Rh$_{2}$FeGa in Fm$\bar{3}$m
functional: r2SCAN + SOC
orbital moments (spins along a, Rh): 0.025 μB
orbital moments (spins along a, Fe): 0.051 μB

beta-nickel pyrophosphate
functional: r2SCAN+U
elastic constant (C46): 4.3 GPa

YAg$_{6}$Si$_{2}$ in P4/mmm
functional: DFT-r2SCAN
states at the Fermi level per eV per atom of its element (Y 4d): 0.57
states at the Fermi level per eV per atom of its element (Ag 4d): 0.050
states at the Fermi level per eV per atom of its element (Si 3p): 0.28

PdAl$_{4}$Si in I4$_{1}$/amd, (110)-oriented surface, film thickness 6.3 Å
functional: DFT-r2SCAN
surface energy: 1.1 J/m2

AgPtScO$_{4}$ in Imma
functional: DFT-r2SCAN
field gradient Vzz (Ag): 2.28 ×10²¹ V/m²
field gradient's asymmetry (Ag): 0.05
field gradient Vzz (Sc): -5.90 ×10²¹ V/m²
field gradient's asymmetry (Sc): 0.59
quadrupole coupling size (Sc): 31.4 MHz
highest NQR line (Sc): 6.48 MHz

cobalt(III) oxide (Co$_{2}$O$_{3}$) in C2/m
functional: DFT-r2SCAN
shear modulus: 70 GPa
Young's modulus: 186 GPa

CrPd12Sn3 in P4/mmm
functional: DFT-r2SCAN
remark: doubtful: it includes the strain energy of another functional's geometry
formation energy: -0.4 eV/atom

MoTe2 on HfNCl
functional: r2SCAN+rVV10
binding energy: 14.3 meV/Å²
spacing: 3.63 Å
interface dipole: 0.110 eV

La$_{2}$Co$_{2}$Rh$_{3}$B$_{4}$ in Fmmm
functional: DFT-r2SCAN
states at the Fermi level: 0.37 per eV per atom

Zr$_{8}$C$_{2}$N$_{3}$ in C2/m
functional: DFT-r2SCAN
bulk modulus: 181 GPa

Sr$_{2}$ZnO$_{2}$ClBr in I4mm
functional: DFT (LDA)
mean electronic relative permittivity: 3.984
long-wavelength refractive index (mean over directions): 1.996
birefringence (extraordinary less ordinary index): -0.003

Y$_{2}$IrTe in R$\bar{3}$m
functional: r2SCAN+rVV10
remark: metallic, and in good metals electrons carry most of the heat
bulk over shear modulus: 2.13
longitudinal sound speed: 4.01 km/s
transverse sound speed: 2.16 km/s
mean sound speed: 2.41 km/s
Debye temperature: 241 K
minimum lattice thermal conductivity: 0.53 W/(m K)

ZnSnSb2 in I-42d, interstitial Sb
functional: r2SCAN+rVV10 with HSE06 band edges
remark: further charges may be stable
unpaired electrons (charge 0): 1
unpaired electrons (charge -1): 0.00

delta-magnesium borohydride
functional: DFT-r2SCAN
energy above hull: 31 meV/atom
cohesive energy: 3.20 eV/atom
density: 0.95 g/cm³
observed: density 0.987 g/cm³ (δ)

phosphorus trifluoride (PF$_{3}$) in Pnma, (010)-oriented surface, alternate slab termination
functional: r2SCAN+rVV10
surface energy: 0.1 J/m2

NbV2Mo6 in P-1
functional: DFT-r2SCAN
absorption of a small sphere in water (400 to 700 nm): 10 μm²/μm³
absorption of a small sphere in water (700 to 1350 nm): 3.6 μm²/μm³

Ti$_{2}$ZnN MAX phase, Au substitutional on Ti ($\mathrm{Au_{Ti}}$), 1 out of 16
functional: SOGGA11
remark: doubtful: it includes the strain energy of another functional's geometry
substitution energy: 2.7 eV

alpha-quartz silica in P3$_{2}$21, complex formed by a Sn substitutional on Si and a N substitutional on O ($\mathrm{Sn_{Si}}$–$\mathrm{N_{O}}$)
functional: DFT-HSE06
net spin moment (charge 0): 1 μB

Sr2LaNbO6 in Fm-3m
functional: DFT-PBEsol
volume: 16 Å³/atom

non-crystalline (ZnO)$_{0.42}$(Ga$_{2}$O$_{3}$)$_{0.197}$(SnO$_{2}$)$_{0.306}$(In$_{2}$O$_{3}$)$_{0.076}$
functional: r2SCAN+rVV10
remark: a learned potential made the glass
density: 5.940 g/cm³
Young's modulus: 111.136 GPa
mean coordination of the cations: 4.916
mean bond length: 2.008 Å
formation energy: -1.780 eV/atom

SrGdCuSe$_{2}$S in Cmcm
functional: DFT-r2SCAN
mean Bader charge (Sr): 1.54 e
mean Bader charge (Gd): 1.85 e
mean Bader charge (Cu): 0.34 e
mean Bader charge (Se): -1.23 e
mean Bader charge (S): -1.28 e

CuNOF4 in Cc
functional: HSEsol
calculated least direct gap: 4.07 eV
density: 3.13 g/cm³
energy above competing phases: 69 meV/atom

MnCuAs in Pnma, (001) surface, ending in Mn over As
functional: DFT-r2SCAN
moment within spheres of topmost atoms (Mn): 4.03 μB

AgAuZn$_{5}$ in P4/mmm
functional: DFT-r2SCAN
unscreened plasma energy of free electrons: 8.46 eV
least unscreened plasma energy over polarisations: 8.12 eV
lowest plasmon: 10.89 eV
plasmonic quality −ε1/ε2 at 633 nm: 1.3
sunlight absorbed by an opaque piece: 17 %
daylight through a 10 nm film: 20 %